* O8 Ti3 Zn2 [#212], missing Ti atom, growth conditions giving the lowest defect formation energy: r2SCAN with HSE06 band edges defect formation energy at the valence band maximum (q = +4) 3.15 eV, defect formation energy at the valence band maximum (q = +3) 3.27 eV, defect formation energy at the valence band maximum (q = +1) 4.35 eV, defect formation energy at the valence band maximum (q = -1) 8.00 eV, defect formation energy at the valence band maximum (q = -2) 10.38 eV
* Ir1 S1 Si1 [#14], O on the S site, growth conditions giving the lowest defect formation energy: r2SCAN with HSE06 band edges (remark: further charges may be stable) defect formation energy at the valence band maximum (q = 0) 2.84 eV, defect formation energy at the valence band maximum (q = -2) 6.59 eV
* Pb2(SO4)F2 (lead fluoride sulfate) [#15], Cl on the O site, 8f site at (0.09, 0.36, 0.29), most favorable growth conditions for the defect: r2SCAN with HSE06 band edges (remark: further charges may be stable) defect formation energy at the valence band maximum (q = +1) -0.11 eV, defect formation energy at the valence band maximum (q = -1) 4.36 eV
* Ga2 P1 Sb1 [#122], antisite Sb on the Ga sublattice, growth conditions giving the lowest defect formation energy: r2SCAN with HSE06 band edges (remark: further charges may be stable) defect formation energy at the valence band maximum (q = +2) 0.79 eV, defect formation energy at the valence band maximum (q = +1) 1.22 eV, defect formation energy at the valence band maximum (q = 0) 2.00 eV, defect formation energy at the valence band maximum (q = -1) 3.55 eV, defect formation energy at the valence band maximum (q = -2) 5.11 eV, defect formation energy at the valence band maximum (q = -3) 7.14 eV
* zinc-blende InP [F-43m], Li on In's site, in the growth that favours it most: r2SCAN+rVV10 with HSE06 band edges (remark: further charges may be stable) defect formation energy at the valence band maximum (q = 0) 2.96 eV, defect formation energy at the valence band maximum (q = -1) 3.01 eV, defect formation energy at the valence band maximum (q = -2) 3.19 eV
* CaTe3O8 [C2/c], F on O's site, site 8f at 0.1 0.24 0.12, in the growth that favours it most: r2SCAN with HSE06 band edges defect formation energy at the valence band maximum (q = +1) -1.39 eV, defect formation energy at the valence band maximum (q = 0) 1.30 eV, defect formation energy at the valence band maximum (q = -1) 3.17 eV
* Cd2ZnSe2S [Cmc21], Se on S's site, in the growth that favours it most: r2SCAN+rVV10 with HSE06 band edges (remark: Its formation energy is below zero at every Fermi level, so either the crystal takes up this defect in bulk, or a competing phase that would limit it isn't listed) defect formation energy at the valence band maximum (q = 0) -0.13 eV
* Tl3VSe4 [I-43m], Tl vacancy, in the growth that favours it most: r2SCAN+rVV10 with HSE06 band edges (remark: further charges may be stable) defect formation energy at the valence band maximum (q = 0) 1.26 eV, defect formation energy at the valence band maximum (q = -1) 1.52 eV
* Cu2HgSiSe2S2 [Fmm2], S on Se's site, in the growth that favours it most: r2SCAN with HSE06 band edges defect formation energy at the valence band maximum (q = 0) 0.09 eV
* Ag3In(AsO4)2 [C2/m], O vacancy, site 4i at 0.24 0 0.1, in equilibrium with the phases into which the crystal would decompose: r2SCAN with HSE06 band edges (remark: further charges may be stable; The perfect crystal gains by a distortion that a defect or a carrier set off in another calculation, so it is probably unstable at 0 K, and these numbers are for the undistorted form) defect formation energy at the valence band maximum (q = 0) 0.73 eV
* β-yttrium disilicate, Ni on the Y site, growth conditions giving the lowest defect formation energy: r2SCAN with HSE06 band edges defect formation energy at the valence band maximum (q = 0) 2.44 eV, defect formation energy at the valence band maximum (q = -1) 3.99 eV, defect formation energy at the valence band maximum (q = -2) 9.50 eV, defect formation energy at the valence band maximum (q = -3) 16.07 eV
* benitoite-type KMgP3O9, antisite Mg on the K sublattice, growth conditions giving the lowest defect formation energy: r2SCAN with HSE06 band edges defect formation energy at the valence band maximum (q = +1) -1.35 eV, defect formation energy at the valence band maximum (q = 0) 4.38 eV, defect formation energy at the valence band maximum (q = -1) 10.73 eV
* Al2 Ba1 O14 P4 [#2], Mg on the Al site, growth conditions giving the lowest defect formation energy: r2SCAN with HSE06 band edges (remark: further charges may be stable) defect formation energy at the valence band maximum (q = 0) 1.59 eV, defect formation energy at the valence band maximum (q = -1) 3.44 eV
* orthorhombic barium disilicide [#62], Sb on the Si site, Wyckoff position 4c at (0.41, 0.25, 0.59), growth conditions giving the defect its lowest formation energy: r2SCAN with HSE06 band edges defect formation energy at the valence band maximum (q = +1) 0.34 eV
* Bi2 S2 Te1 [#160], Pb on the Bi site, 3a site at x = 0, y = 0, z = 0.21, growth conditions giving the lowest defect formation energy: r2SCAN+rVV10 with HSE06 band edges defect formation energy at the valence band maximum (q = +3) 0.34 eV, defect formation energy at the valence band maximum (q = +2) 1.09 eV, defect formation energy at the valence band maximum (q = +1) 1.22 eV, defect formation energy at the valence band maximum (q = -1) 0.85 eV
* Al1 F6 Ga1 [#148], missing Ga atom, growth conditions giving the lowest defect formation energy: r2SCAN with HSE06 band edges defect formation energy at the valence band maximum (q = +2) 4.75 eV, defect formation energy at the valence band maximum (q = 0) 7.21 eV, defect formation energy at the valence band maximum (q = -1) 10.15 eV, defect formation energy at the valence band maximum (q = -2) 12.73 eV, defect formation energy at the valence band maximum (q = -3) 19.00 eV